Simulation summary

| compound | space group | theory | result |
|---|---|---|---|
| Mg<sub>2</sub>Ir<sub>3</sub>Sn<sub>2</sub> | R-3m | DFT-r2SCAN | unit-cell volume (hexagonal axes) 371.9 Å³; number of atoms in the cell 21 |
| NbV<sub>2</sub>CrN<sub>4</sub> | Cmmm | MACE-MPA-0 (machine-learned potential) | unit-cell volume 146.5 Å³; number of atoms in the cell 16; volume per atom 9.159 Å³ |
| ZnCdHg2S3Se | Pmm2 | Stillinger-Weber (force field) | unit-cell volume (8 atoms) 194.2 Å³ |
| GeSnO2 | P4mm | DFT (LDA) | unit-cell volume 60.57 Å³; number of formula units Z 1 |
| Sr2InBiAs | P2_1/m | r²SCAN+rVV10 | unit-cell volume (Z = 2) 313.4 Å³ |
| CaReO3 | R-3c | DFT-r2SCAN | unit-cell volume (hexagonal axes, 30 atoms) 353.4 Å³; volume per atom 11.78 Å³ |
| YBiO2S | P3m1 | DFT-r2SCAN | unit-cell volume 87.38 Å³; number of formula units Z 1; volume per atom 17.48 Å³ |
| TlBiF<sub>6</sub> | R-3 | DFT-r2SCAN | unit-cell volume (hexagonal axes, 24 atoms) 397.2 Å³ |
| Sn<sub>2</sub>CSi<sub>5</sub> | Cmm2 | PET-OMAD-S (machine-learned potential) | unit-cell volume 323.1 Å³; number of atoms in the cell 16 |
| Ag<sub>2</sub>Ga<sub>2</sub>S<sub>3</sub>O | C2 | DFT-PBEsol | unit-cell volume (16 atoms) 299.2 Å³ |
| GaAlBSb<sub>3</sub> | Cm | DFT-HSE06 | unit-cell volume 303.4 Å³; number of formula units Z 2; volume per atom 25.28 Å³ |
| SiO2 | P21/c | non-SCC DFTB (tight binding) | unit-cell volume (72 atoms) 1098 Å³ |
| Y4AsPSe3 | P-6m2 | DFT (LDA) | unit-cell volume 232.8 Å³; number of atoms in the cell 9 |
| InGaPSb | R3m | SevenNet-l3i5 (machine-learned potential) | unit-cell volume (hexagonal axes) 338.6 Å³; number of atoms in the cell 12 |
| CuPtSbSe<sub>3</sub> | P2<sub>1</sub> | DFT-r2SCAN | unit-cell volume (12 atoms) 247.6 Å³; volume per atom 20.63 Å³ |
| LaIrO<sub>4</sub> | P2<sub>1</sub>/c | DFT-r2SCAN | unit-cell volume (24 atoms) 331.7 Å³; volume per atom 13.82 Å³ |
| ScGa<sub>2</sub> | P6/mmm | DFT (LDA) | unit-cell volume (3 atoms) 49.35 Å³; volume per atom 16.45 Å³ |
| Zn4AsPN6 | Cm | MACE-MPA-0 (machine-learned potential) | unit-cell volume (24 atoms) 273.7 Å³; volume per atom 11.40 Å³ |
| Na<sub>4</sub>Ti<sub>5</sub>O<sub>12</sub> | P-3 | DFT-r2SCAN | unit-cell volume (21 atoms) 233.3 Å³ |
| CdPbSe<sub>2</sub> | P4/mmm | DFT-PBEsol | unit-cell volume (Z = 1) 101.7 Å³ |
| BaLa<sub>3</sub>Pd | Pm-3m | DFT-PBEsol | unit-cell volume 194.1 Å³; number of atoms in the cell 5 |
| GaBP2 | P-4m2 | DFT-PBE | unit-cell volume 127.2 Å³; number of atoms in the cell 8 |
| Cu<sub>3</sub>AuZn | C2/c | DFT-PBEsol | unit-cell volume 258.9 Å³; number of atoms in the cell 20 |
| Ge<sub>2</sub>Sn<sub>2</sub>SeTe<sub>3</sub> | P4mm | DFT-r2SCAN | unit-cell volume 230.7 Å³; number of atoms in the cell 8 |
| Ba<sub>3</sub>Al<sub>3</sub>SiGe<sub>2</sub>H<sub>3</sub> | R3 | DFT-PBE | unit-cell volume (hexagonal axes) 776.1 Å³; number of formula units Z 3; volume per atom 21.56 Å³ |
| B-tantala | C2/c | PET-OMat-S+D3(BJ) (machine-learned potential) | unit-cell volume 338.7 Å³; number of formula units Z 4; volume per atom 12.10 Å³ |
| NaInSe<sub>2</sub> | I-42d | DFT-r2SCAN | unit-cell volume 486.2 Å³; number of atoms in the cell 16 |
| Mo<sub>2</sub>Co<sub>3</sub>Ir<sub>3</sub> | P-6m2 | DFT-r2SCAN | unit-cell volume (8 atoms) 106.0 Å³; volume per atom 13.25 Å³ |
| Tl3BS3 | P21/m | r²SCAN+rVV10 | unit-cell volume (Z = 2) 345.5 Å³ |
| HgZnS<sub>2</sub> | P3m1 | DFT-PBE | unit-cell volume (4 atoms) 93.70 Å³ |
| Ba<sub>3</sub>Hf<sub>2</sub>ZrO<sub>9</sub> | Cmmm | SevenNet-l3i5 (machine-learned potential) | unit-cell volume 451.1 Å³; number of formula units Z 2 |
| Li3Hg2In3Se3S5 | P1 | DFT-HSE06 | unit-cell volume (16 atoms) 397.2 Å³ |